Computed values

At the HSE06 + spin-orbit coupling level, conduction electrons in InBiS2 (C2/c) shows a Seebeck coefficient α for a doping density of 1e+21/cm³ at 600 K of 0 uV/K.
According to HSE06 + spin-orbit coupling, conduction electrons in Ti3PtS8 (R-3m) has a Seebeck coefficient α for a doping density of 1e+18/cm³ at 600 K of -627 uV/K, a Seebeck coefficient α for a doping density of 1e+19/cm³ at 600 K of -438 uV/K, a Seebeck coefficient α for a doping density of 1e+20/cm³ at 600 K of -258 uV/K and a Seebeck coefficient α for a doping density of 1e+21/cm³ at 600 K of -139 uV/K.
According to HSE06 + spin-orbit coupling, conduction electrons in ZrPbO3 (Pnma) has a Seebeck coefficient α for a doping density of 1e+18/cm³ at 600 K of -496 uV/K, a Seebeck coefficient α for a doping density of 1e+19/cm³ at 600 K of -302 uV/K, a Seebeck coefficient α for a doping density of 1e+20/cm³ at 600 K of -148 uV/K and a Seebeck coefficient α for a doping density of 1e+21/cm³ at 600 K of -70 uV/K.
At the r2SCAN + spin-orbit coupling level, conduction electrons in SrP3 (C2/m) (remark: The undoped crystal's own electrons and holes change the coefficient by 10 μV/K or more up to 10¹⁸ per cm³ at 600 K and up to 10¹⁹ at 900 K, and the second set's often at heavier doping and lower temperature too. Those values hang on the gap, and on giving electrons and holes the same relaxation time. r2SCAN usually makes a gap too narrow. HSE06 gives these bands a gap of 0.96 eV) shows a Seebeck coefficient α for a doping density of 1e+18/cm³ at 600 K of -478 uV/K, a Seebeck coefficient α for a doping density of 1e+19/cm³ at 600 K of -358 uV/K, a Seebeck coefficient α for a doping density of 1e+20/cm³ at 600 K of -184 uV/K and a Seebeck coefficient α for a doping density of 1e+21/cm³ at 600 K of -53 uV/K.
At the r2SCAN + spin-orbit coupling level, p-type carriers in C8H16Au2N8Zn (C2/m) shows a Seebeck coefficient α for a doping density of 1e+18/cm³ at 600 K of 647 uV/K, a Seebeck coefficient α for a doping density of 1e+19/cm³ at 600 K of 448 uV/K, a Seebeck coefficient α for a doping density of 1e+20/cm³ at 600 K of 248 uV/K and a Seebeck coefficient α for a doping density of 1e+21/cm³ at 600 K of 29 uV/K.
At the r2SCAN + spin-orbit coupling level, p-type carriers in Sc2CaO4 (Cmcm) shows a Seebeck coefficient α for a doping density of 1e+18/cm³ at 600 K of 727 uV/K, a Seebeck coefficient α for a doping density of 1e+19/cm³ at 600 K of 529 uV/K, a Seebeck coefficient α for a doping density of 1e+20/cm³ at 600 K of 332 uV/K and a Seebeck coefficient α for a doping density of 1e+21/cm³ at 600 K of 148 uV/K.
At the HSE06 + spin-orbit coupling level, conduction electrons in TiCaTeO6 (P312) shows a Seebeck coefficient α for a doping density of 1e+18/cm³ at 600 K of -584 uV/K, a Seebeck coefficient α for a doping density of 1e+19/cm³ at 600 K of -387 uV/K, a Seebeck coefficient α for a doping density of 1e+20/cm³ at 600 K of -201 uV/K and a Seebeck coefficient α for a doping density of 1e+21/cm³ at 600 K of -65 uV/K.
At the r2SCAN + spin-orbit coupling level, electrons in Ba7Cl2F12 (P-6) shows a Seebeck coefficient α for a doping density of 1e+18/cm³ at 600 K of -533 uV/K, a Seebeck coefficient α for a doping density of 1e+19/cm³ at 600 K of -336 uV/K, a Seebeck coefficient α for a doping density of 1e+20/cm³ at 600 K of -154 uV/K and a Seebeck coefficient α for a doping density of 1e+21/cm³ at 600 K of -23 uV/K.
According to r2SCAN + spin-orbit coupling, p-type carriers in AuYGe (P6_3mc) (remark: The undoped crystal's own electrons and holes change the coefficient by 10 μV/K or more up to 10²⁰ per cm³ at 300 K, up to 10²⁰ at 600 K and up to 10²⁰ at 900 K, and the second set's often at heavier doping and lower temperature too. Those values, of which some even have their sign reversed, hang on the overlap, and on giving electrons and holes the same relaxation time. r2SCAN can close a real gap. HSE06 gives these bands no gap) has a Seebeck coefficient α for a doping density of 1e+18/cm³ at 600 K of -17 uV/K, a Seebeck coefficient α for a doping density of 1e+19/cm³ at 600 K of -16 uV/K, a Seebeck coefficient α for a doping density of 1e+20/cm³ at 600 K of -2 uV/K and a Seebeck coefficient α for a doping density of 1e+21/cm³ at 600 K of 29 uV/K.
At the HSE06 + spin-orbit coupling level, p-type carriers in Zr2SrF10 (C2/c) (remark: The holes are so heavy that they may hop rather than move in bands, which the calculation assumes) shows a Seebeck coefficient α for a doping density of 1e+18/cm³ at 600 K of 813 uV/K, a Seebeck coefficient α for a doping density of 1e+19/cm³ at 600 K of 614 uV/K, a Seebeck coefficient α for a doping density of 1e+20/cm³ at 600 K of 416 uV/K and a Seebeck coefficient α for a doping density of 1e+21/cm³ at 600 K of 218 uV/K.
At the r2SCAN + spin-orbit coupling level, conduction electrons in Rh3HoC (Pm-3m) (remark: The undoped crystal's own electrons and holes change the coefficient by 10 μV/K or more up to 10²¹ per cm³ at 300 K, up to 10²¹ at 600 K and up to 10²¹ at 900 K, and the second set's often at heavier doping and lower temperature too. Those values hang on the overlap, and on giving electrons and holes the same relaxation time. r2SCAN can close a real gap. In the DFT code and without spin-orbit coupling, HSE06 gives these bands no gap) shows a Seebeck coefficient α for a doping density of 1e+18/cm³ at 600 K of -12 uV/K, a Seebeck coefficient α for a doping density of 1e+19/cm³ at 600 K of -12 uV/K, a Seebeck coefficient α for a doping density of 1e+20/cm³ at 600 K of -14 uV/K and a Seebeck coefficient α for a doping density of 1e+21/cm³ at 600 K of -23 uV/K.
According to r2SCAN + spin-orbit coupling, p-type carriers in B1 BiLa (remark: The undoped crystal's own electrons and holes change the coefficient by 10 μV/K or more up to 10²⁰ per cm³ at 300 K, up to 10²⁰ at 600 K and up to 10²¹ at 900 K, and the second set's often at heavier doping and lower temperature too. Those values, of which some even have their sign reversed, hang on the overlap, and on giving electrons and holes the same relaxation time. r2SCAN can close a real gap. HSE06 gives these bands no gap) has a Seebeck coefficient α for a doping density of 1e+18/cm³ at 600 K of -17 uV/K, a Seebeck coefficient α for a doping density of 1e+19/cm³ at 600 K of -17 uV/K, a Seebeck coefficient α for a doping density of 1e+20/cm³ at 600 K of -13 uV/K and a Seebeck coefficient α for a doping density of 1e+21/cm³ at 600 K of 50 uV/K.